Calculated properties

r2SCAN+rVV10 shifted to the HSE06 gap run on palladium(II) fluoride (P2_1/c) finished: refractive index at long wavelengths = 2.03, electronic permittivity = 4.11, refractive index at 589 nm = 2.17, birefringence at long wavelengths = 0.312, birefringence at 589 nm = 0.355, Abbe number = 7.3
r2SCAN+U shifted to the HSE06 gap run on Cr2Fe3NiO24P6 (P1) finished: refractive index at long wavelengths = 2.05, electronic permittivity = 4.19, refractive index at 589 nm = 1.36, birefringence at long wavelengths = 0.249, birefringence at 589 nm = 0.706, onset of direct absorption at 1 per μm = 1.53 eV
r2SCAN shifted to the HSE06 gap run on BaThN2 (P63/mmc) finished: refractive index at long wavelengths = 2.69, electronic permittivity = 7.21, refractive index at 589 nm = 3.01, birefringence at long wavelengths = 0.011, birefringence at 589 nm = 0.356, onset of direct absorption at 1 per μm = 1.54 eV
r2SCAN shifted to the HSE06 gap run on Ga4O8RaSr (Imm2) finished: refractive index at long wavelengths = 1.77, electronic permittivity = 3.13, refractive index at 589 nm = 1.79, birefringence at long wavelengths = 0.028, birefringence at 589 nm = 0.030, Abbe number = 43
r2SCAN+U shifted to the HSE06 gap run on Mg4O9W2 (C2/c) finished: refractive index at long wavelengths = 2.05, electronic permittivity = 4.22, refractive index at 589 nm = 2.14, birefringence at long wavelengths = 0.044, birefringence at 589 nm = 0.133, onset of direct absorption at 1 per μm = 1.91 eV
r2SCAN shifted to the HSE06 gap run on F5Li2PbRb (P4/mmm) finished: refractive index at long wavelengths = 1.61, electronic permittivity = 2.58, refractive index at 589 nm = 1.63, birefringence at long wavelengths = 0.002, birefringence at 589 nm = 0.000, Abbe number = 46
r2SCAN shifted to the HSE06 gap run on Cs3Ag(PO4)2 (C2/m) finished: refractive index at long wavelengths = 1.94, electronic permittivity = 3.77, refractive index at 589 nm = 2.43, birefringence at long wavelengths = 0.481, birefringence at 589 nm = 1.871, onset of direct absorption at 1 per μm = 1.95 eV
r2SCAN shifted to the HSE06 gap run on CsO3RbTi (C2/c) finished: refractive index at long wavelengths = 1.82, electronic permittivity = 3.32, refractive index at 589 nm = 1.85, birefringence at long wavelengths = 0.091, birefringence at 589 nm = 0.097, Abbe number = 35
r2SCAN+U shifted to the HSE06 gap run on CrO3V (R-3) finished: refractive index at long wavelengths = 2.34, electronic permittivity = 5.47, refractive index at 589 nm = 2.48, birefringence at long wavelengths = 0.061, birefringence at 589 nm = 0.126, Abbe number = 8.0
r2SCAN shifted to the HSE06 gap run on Bi2Cl2MgMnS4 (C2/m) finished: refractive index at long wavelengths = 2.62, electronic permittivity = 6.87, refractive index at 589 nm = 2.84, birefringence at long wavelengths = 0.302, birefringence at 589 nm = 0.411, onset of direct absorption at 1 per μm = 2.68 eV
r2SCAN shifted to the HSE06 gap run on Cs3LaO9U2 (P-3m1) finished: refractive index at long wavelengths = 2.06, electronic permittivity = 4.23, refractive index at 589 nm = 2.12, birefringence at long wavelengths = 0.004, birefringence at 589 nm = 0.005, Abbe number = 24
r2SCAN shifted to the HSE06 gap run on F6KLiTc (P-31c) finished: refractive index at long wavelengths = 1.47, electronic permittivity = 2.17, refractive index at 589 nm = 1.49, birefringence at long wavelengths = 0.014, birefringence at 589 nm = 0.014, Abbe number = 60
r2SCAN+rVV10 shifted to the HSE06 gap run on GeHgK2Te4 (I-42m) finished: refractive index at long wavelengths = 2.87, electronic permittivity = 8.26, refractive index at 589 nm = 3.48, birefringence at long wavelengths = 0.403, birefringence at 589 nm = 1.254, onset of direct absorption at 1 per μm = 1.35 eV
r2SCAN shifted to the HSE06 gap + SOC run on BiOS2Sb (P4/nmm) finished: refractive index at long wavelengths = 5.35, electronic permittivity = 28.6, birefringence at long wavelengths = 3.139, birefringence at 589 nm = 0.750, onset of direct absorption at 1 per μm = 0.35 eV, computed onset above band gap = 0.00 eV
r2SCAN+rVV10 shifted to the HSE06 gap run on C7H6N4NiS2 (P2_1/c) finished: refractive index at long wavelengths = 1.82, electronic permittivity = 3.33, refractive index at 589 nm = 1.88, birefringence at long wavelengths = 0.225, birefringence at 589 nm = 0.263, Abbe number = 18
r2SCAN+rVV10 shifted to the HSE06 gap run on Ca2Cl2O2 (C2/m) finished: refractive index at long wavelengths = 1.69, electronic permittivity = 2.84, refractive index at 589 nm = 1.70, birefringence at long wavelengths = 0.110, birefringence at 589 nm = 0.114, Abbe number = 56
r2SCAN shifted to the HSE06 gap run on GaNa3S3 (P2_1/c) finished: refractive index at long wavelengths = 1.98, electronic permittivity = 3.92, refractive index at 589 nm = 2.05, birefringence at long wavelengths = 0.031, birefringence at 589 nm = 0.036, Abbe number = 20
r2SCAN shifted to the HSE06 gap run on silver zinc phosphate (P2_1/c) finished: refractive index at long wavelengths = 1.69, electronic permittivity = 2.84, refractive index at 589 nm = 1.71, birefringence at long wavelengths = 0.004, birefringence at 589 nm = 0.005, Abbe number = 48
r2SCAN+U shifted to the HSE06 gap run on Co3FrO6 (C2/m) finished: refractive index at long wavelengths = 2.31, electronic permittivity = 5.32, refractive index at 589 nm = 2.54, birefringence at long wavelengths = 0.422, birefringence at 589 nm = 0.586, onset of direct absorption at 1 per μm = 2.73 eV
r2SCAN+rVV10 shifted to the HSE06 gap run on KRaS4Ta (P2_1/m) finished: refractive index at long wavelengths = 2.13, electronic permittivity = 4.54, refractive index at 589 nm = 2.23, birefringence at long wavelengths = 0.060, birefringence at 589 nm = 0.071, Abbe number = 15
r2SCAN shifted to the HSE06 gap run on AsKLi2 (Pmmn) finished: refractive index at long wavelengths = 2.39, electronic permittivity = 5.71, refractive index at 589 nm = 2.76, birefringence at long wavelengths = 0.076, birefringence at 589 nm = 0.306, onset of direct absorption at 1 per μm = 1.91 eV
r2SCAN+rVV10 shifted to the HSE06 gap run on As2OS2 (P-1) finished: refractive index at long wavelengths = 2.66, electronic permittivity = 7.05, refractive index at 589 nm = 2.89, birefringence at long wavelengths = 0.266, birefringence at 589 nm = 0.312, onset of direct absorption at 1 per μm = 2.47 eV
r2SCAN+rVV10 shifted to the HSE06 gap run on Tl4HgCl4 (I4/m) finished: refractive index at long wavelengths = 2.20, electronic permittivity = 4.82, refractive index at 589 nm = 2.37, birefringence at long wavelengths = 0.187, birefringence at 589 nm = 0.280, onset of direct absorption at 1 per μm = 2.74 eV
r2SCAN+U shifted to the HSE06 gap run on As2FeLiO7 (C2) finished: refractive index at long wavelengths = 1.85, electronic permittivity = 3.42, refractive index at 589 nm = 1.89, birefringence at long wavelengths = 0.055, birefringence at 589 nm = 0.059, Abbe number = 27